formula; space group; functional; result
orthorhombic Ti2CBi; Pmmn, orthorhombic; r2SCAN+rVV10; "titanium 3d occupation number per atom 2.8; occupied Ti 3d band center relative to the Fermi level -2.50 eV; carbon 2p occupation number per atom 3.4; occupied C 2p band center relative to the Fermi level -3.78 eV; bismuth 6s occupation number per atom 1.8; occupied Bi 6s band center relative to the Fermi level -11.07 eV"
monoclinic YbRb2P2O7; C2/c, monoclinic; DFT (r2SCAN); "rubidium 4p occupation number per atom 5.9; occupied Rb 4p band center relative to the Fermi level -14.32 eV; ytterbium 5d occupation number per atom 0.7; occupied Yb 5d band center relative to the Fermi level -8.33 eV; occupied Yb 4f band center relative to the Fermi level -0.05 eV"
rhombohedral BiAu2Sb; R-3m, rhombohedral; r2SCAN+rVV10; "gold 5d occupation number per atom 9.6; occupied Au 5d band center relative to the Fermi level -4.85 eV; bismuth 6s occupation number per atom 1.9; occupied Bi 6s band center relative to the Fermi level -11.08 eV; bismuth 6p occupation number per atom 3.2; occupied Bi 6p band center relative to the Fermi level -3.34 eV"
hexagonal Ir3Co3Nb2; P-6m2, hexagonal; DFT (r2SCAN); "niobium 4d occupation number per atom 4.3; occupied Nb 4d band center relative to the Fermi level -3.11 eV; cobalt 3d occupation number per atom 7.7; occupied Co 3d band center relative to the Fermi level -2.26 eV; iridium 5d occupation number per atom 7.9; occupied Ir 5d band center relative to the Fermi level -3.54 eV"
tetragonal BiCa8As5; I-4, tetragonal; r2SCAN+rVV10; "bismuth 6s occupation number per atom 1.8; occupied Bi 6s band center relative to the Fermi level -10.17 eV; bismuth 6p occupation number per atom 4.5; occupied Bi 6p band center relative to the Fermi level -1.41 eV; arsenic 4s occupation number per atom 1.8; occupied As 4s band center relative to the Fermi level -9.47 eV"
tetragonal GaRu2P; P4/mmm, tetragonal; DFT (r2SCAN); "ruthenium 4d occupation number per atom 7.4; occupied Ru 4d band center relative to the Fermi level -3.11 eV; gallium 4s occupation number per atom 1.0; occupied Ga 4s band center relative to the Fermi level -8.14 eV; gallium 4p occupation number per atom 2.1; occupied Ga 4p band center relative to the Fermi level -4.82 eV"
cubic InPtCoSc; F-43m, cubic; DFT (r2SCAN); "scandium 3d occupation number per atom 1.9; occupied Sc 3d band center relative to the Fermi level -2.44 eV; cobalt 3d occupation number per atom 7.8; occupied Co 3d band center relative to the Fermi level -2.04 eV; platinum 5d occupation number per atom 9.0; occupied Pt 5d band center relative to the Fermi level -3.71 eV"
LaY2Cu3; P4/mmm; DFT (r2SCAN); "copper 3d occupation number per atom 9.7; occupied Cu 3d band center relative to the Fermi level -3.12 eV"
monoclinic Ti5CrN6; C2/m, monoclinic; DFT (r2SCAN); "chromium 3d occupation number per atom 4.4; occupied Cr 3d band center relative to the Fermi level -3.72 eV; titanium 3d occupation number per atom 2.4; occupied Ti 3d band center relative to the Fermi level -4.07 eV; nitrogen 2p occupation number per atom 4.2; occupied N 2p band center relative to the Fermi level -5.55 eV"
InGaWO6; P-31c; DFT (r2SCAN); "indium 5s occupation number per atom 0.5; mean energy of the filled indium 5s states measured from the valence band edge -5.01 eV; indium 5p occupation number per atom 0.7; mean energy of the filled indium 5p states measured from the valence band edge -3.43 eV; gallium 4s occupation number per atom 0.5; mean energy of the filled gallium 4s states measured from the valence band edge -5.52 eV"
Mg4HfIn7; P-3m1; DFT (r2SCAN); "hafnium 5d occupation number per atom 3.1; occupied Hf 5d band center relative to the Fermi level -1.54 eV; indium 5s occupation number per atom 1.3; occupied In 5s band center relative to the Fermi level -5.10 eV; indium 5p occupation number per atom 2.3; occupied In 5p band center relative to the Fermi level -3.23 eV"
CaMg4Cu2; Cmmm; DFT (r2SCAN); "copper 3d occupation number per atom 9.9; occupied Cu 3d band center relative to the Fermi level -3.02 eV"
orthorhombic GaLa2Si3; Pmm2, orthorhombic; DFT (r2SCAN); "lanthanum 5d occupation number per atom 2.2; occupied La 5d band center relative to the Fermi level -2.51 eV; lanthanum 4f occupation number per atom 0.2; occupied La 4f band center relative to the Fermi level -1.55 eV; gallium 4s occupation number per atom 1.0; occupied Ga 4s band center relative to the Fermi level -7.74 eV"
monoclinic BiSn2In8; C2/m, monoclinic; DFT (r2SCAN); "tin 5p occupation number per atom 2.4; occupied Sn 5p band center relative to the Fermi level -3.14 eV; bismuth 6s occupation number per atom 1.8; occupied Bi 6s band center relative to the Fermi level -10.62 eV; bismuth 6p occupation number per atom 3.1; occupied Bi 6p band center relative to the Fermi level -2.42 eV"
triclinic V2CaO4; P1, triclinic; r2SCAN+U; "vanadium 3d occupation number per atom 3.1; mean energy of the filled vanadium 3d states measured from the valence band edge -2.65 eV; oxygen 2p occupation number per atom 5.1; mean energy of the filled oxygen 2p states measured from the valence band edge -4.44 eV"
orthorhombic NpBiY2O8; Cmmm, orthorhombic; DFT (r2SCAN); "neptunium 6d occupation number per atom 1.6; mean energy of the filled neptunium 6d states measured from the valence band edge -3.83 eV; neptunium 5f occupation number per atom 3.6; mean energy of the filled neptunium 5f states measured from the valence band edge -1.82 eV; oxygen 2p occupation number per atom 4.8; mean energy of the filled oxygen 2p states measured from the valence band edge -2.59 eV"